Calculated properties

Task: estimate the r2SCAN meta-GGA result for SrHf7O15 (P-1).
Answer: net magnetic moment 0.00 μB per formula unit

Task: estimate the r2SCAN meta-GGA result for V3Ir3Pt2 (Immm, No. 71).
Answer: net magnetic moment 0.00 μB per formula unit

Task: estimate the r²SCAN+U+rVV10 result for MnFeBr4 (R-3m, No. 166).
Answer: net magnetic moment 1.00 μB per formula unit

Task: estimate the r2SCAN meta-GGA result for Li2In (P6/mmm, No. 191).
Answer: net magnetic moment 0.00 μB per formula unit

Task: estimate the r2SCAN meta-GGA result for LiNb3O6 (C2/m).
Answer: net magnetic moment 0.00 μB per formula unit

Task: estimate the r²SCAN0 result for Sr3Lu4O9 (R32).
Answer: net magnetic moment 0.00 μB per formula unit

Task: estimate the r2SCAN meta-GGA result for LaY2Fe2Ni7 (C2, No. 5) (remark: another spin order may be lower).
Answer: net magnetic moment 6.76 μB per formula unit

Task: estimate the r2SCAN meta-GGA result for Ba4IrO7 (C2, No. 5).
Answer: net magnetic moment 0.00 μB per formula unit

Q: What does r2SCAN meta-GGA give for MnIrSi (Pnma, No. 62)?
A: The net magnetic moment is 0.00 μB per formula unit.

Q: What does r²SCAN+U give for K3NiF6 (P21/c, No. 14)?
A: The net magnetic moment is 0.00 μB per formula unit.

Q: What does r2SCAN meta-GGA give for AgPd4O8 (R-3m, No. 166)?
A: The net magnetic moment is 1.00 μB per formula unit.

Q: What does WC give for TiCoAl2 (I4/mmm, No. 139) (remark: another spin order may be lower)?
A: The net magnetic moment is 1.31 μB per formula unit.

Q: What does PBE+U give for Ba3MnTaO7 (Aea2, No. 41) (remark: another spin order may be lower)?
A: The net magnetic moment is 4.00 μB per formula unit.

Q: What does r²SCAN+U give for GaCrV2O6 (R3, No. 146)?
A: The net magnetic moment is 1.0 μB per formula unit.

Task: estimate the DFT (PBEsol) result for TiWMoCo5 (Amm2, No. 38) (remark: another spin order may be lower).
Answer: net magnetic moment 0.62 μB per formula unit

Task: estimate the LAK result for MgMnF4 (Cmmm, No. 65).
Answer: net magnetic moment 5.00 μB per formula unit

Q: What does r2SCAN meta-GGA give for Cs4CoO3 (Imm2, No. 44)?
A: The net magnetic moment is 0.00 μB per formula unit.

Task: estimate the HSE06+D3 result for Pb2MoO5 (Cc, No. 9).
Answer: net magnetic moment 0.00 μB per formula unit

Q: What does r2SCAN meta-GGA give for Pd2Cu5Al (P4/mmm, No. 123)?
A: The net magnetic moment is 0.00 μB per formula unit.

Task: estimate the r²SCAN+rVV10 result for Hg3Cd2Be5Te10 (C2, No. 5).
Answer: net magnetic moment 0.00 μB per formula unit

Task: estimate the r²SCAN+rVV10 result for HfTiSe3 (C2/m, No. 12).
Answer: net magnetic moment 0.00 μB per formula unit

Q: What does r²SCAN+U give for Rb3NiO2(O2)2 (C2, No. 5)?
A: The net magnetic moment is 3.0 μB per formula unit.

Q: What does DFT (PBE) give for Pt2NiAl (P4/mmm, No. 123)?
A: The net magnetic moment is 0.66 μB per formula unit.

Q: What does r2SCAN meta-GGA give for Na2PbNpF8 (Pmmm)?
A: The net magnetic moment is 3.0 μB per formula unit.

Task: estimate the r2SCAN meta-GGA result for TaReB (P-62m, No. 189).
Answer: net magnetic moment 0.00 μB per formula unit

Q: What does r2SCAN meta-GGA give for In3SbS4 (P21/m)?
A: The net magnetic moment is 0.00 μB per formula unit.

Q: What does DFT (PBEsol) give for SmRh3B (Pm-3m, No. 221)?
A: The net magnetic moment is 4.74 μB per formula unit.

Task: estimate the HSE06 hybrid DFT result for orthorhombic Y2W3O12.
Answer: net magnetic moment 0.00 μB per formula unit

Task: estimate the r2SCAN meta-GGA result for NaSr4Ca10B5N15 (P4/m, No. 83) (remark: the magnetic order is undecided).
Answer: net magnetic moment 1.00 μB per formula unit

Q: What does r2SCAN meta-GGA give for NaCd2Sb5O14 (C2, No. 5)?
A: The net magnetic moment is 0.00 μB per formula unit.

Q: What does DFT-LDA give for Mn2RuGa3 (P4/mmm, No. 123)?
A: The net magnetic moment is 0.01 μB per formula unit.

Q: What does r2SCAN meta-GGA give for NaCaLaSb2 (P3m1, No. 156)?
A: The net magnetic moment is 0.00 μB per formula unit.